Calculated properties

Within MACE-MPA-0 (machine-learned potential), NaCl-type SnSe is found to have a volume of the unit cell (8 atoms) of 221.0 Å³.
Within DFT-r2SCAN, As4 B5 Ge1 in I-4, no. 82 is found to have a volume of the unit cell of 274.2 Å³, a number of formula units Z of 2 and a volume per atom of 13.71 Å³.
Mg1 Pb1 S1 Se1 in P-6m2, no. 187 was studied in SCAN, where its volume of the unit cell (8 atoms) equals 186.4 Å³.
H12 Mo1 N4 O4 Pd1 in I41/amd, no. 141 was studied in r2SCAN+rVV10, where its volume of the unit cell (88 atoms) equals 843.9 Å³.
Within HISS, C1 Ti1 V1 in R-3m, no. 166 is found to have a volume of the unit cell (hexagonal axes) of 209.2 Å³ and a number of atoms in the cell of 18.
defect chalcopyrite MgGa2Se4 was studied in DFT-PBE, where its volume of the unit cell (Z = 2) equals 370.0 Å³.
Within DFT-PBEsol, Ag1 As1 Cu2 S3 Se1 in Cm, no. 8 is found to have a volume of the unit cell (Z = 2) of 317.6 Å³ and a volume per atom of 19.85 Å³.
Within DFT-HSE06, C1 Pb3 in Cmme, no. 67 is found to have a volume of the unit cell of 414.1 Å³ and a number of atoms in the cell of 16.
Ga1 Se2 Tl1 in I4/mcm, no. 140 was studied in PET-OMAD-S (machine-learned potential), where its volume of the unit cell (16 atoms) equals 405.0 Å³.
Within DFT-HSE06, Mo3 N4 W1 in P-6m2, no. 187 is found to have a volume of the unit cell of 79.36 Å³ and a number of formula units Z of 1.
Mg3 Rh8 Sn3 Tl4 in R-3m, no. 166 was studied in DFT-r2SCAN, where its volume of the unit cell (hexagonal axes, Z = 3) equals 968.8 Å³.
Within DFT-r2SCAN, C3 Hg2 Zr4 in P-3m1, no. 164 is found to have a volume of the unit cell (9 atoms) of 146.6 Å³ and a volume per atom of 16.29 Å³.
Within MACE-MPA-0 (machine-learned potential), Ga2 O2 Ti5 Zr1 in Amm2, no. 38 is found to have a volume of the unit cell (20 atoms) of 283.7 Å³ and a volume per atom of 14.19 Å³.
chalcopyrite BeSiAs2 was studied in DFT-r2SCAN, where its volume of the unit cell (16 atoms) equals 302.9 Å³.
Within PET-OMAD-S (machine-learned potential), C1 Ca2 Ge2 Os2 in C2/m, no. 12 is found to have a volume of the unit cell of 247.8 Å³ and a number of formula units Z of 2.
Within DFT-r2SCAN, Be1 Pb2 Sn1 Te4 in P2/m, no. 10 is found to have a volume of the unit cell (8 atoms) of 242.4 Å³.
Within SevenNet-0 (machine-learned potential), In2 Ir2 Mg1 Ni1 Zr3 in Amm2, no. 38 is found to have a volume of the unit cell (18 atoms) of 340.2 Å³.
Pd9 Ta2 V1 in P-3m1, no. 164 was studied in SevenNet-0 (machine-learned potential), where its volume of the unit cell (Z = 1) equals 184.8 Å³.
Within MACE-MPA-0 (machine-learned potential), Al3 Ga2 P3 Sb2 in Cm, no. 8 is found to have a volume of the unit cell of 477.6 Å³ and a number of atoms in the cell of 20.
Within GFN1-xTB (tight binding), Bi2 Se2 Te1 in C2/m, no. 12 is found to have a volume of the unit cell of 542.2 Å³ and a number of atoms in the cell of 20.
Within GFN1-xTB (tight binding), Ti4CN3 in C2/m is found to have a volume of the unit cell (Z = 2) of 150.0 Å³.
Hg2 S8 Si3 in P-4, no. 81 was studied in r2SCAN+rVV10, where its volume of the unit cell (13 atoms) equals 296.0 Å³.
As1 Lu1 S1 Se3 in P1, no. 1 was studied in DFT-PBEsol, where its volume of the unit cell (6 atoms) equals 136.9 Å³.
Within DFT-r2SCAN, Mn3Pd5 in P4/mmm is found to have a volume of the unit cell of 118.5 Å³, a number of atoms in the cell of 8 and a volume per atom of 14.81 Å³.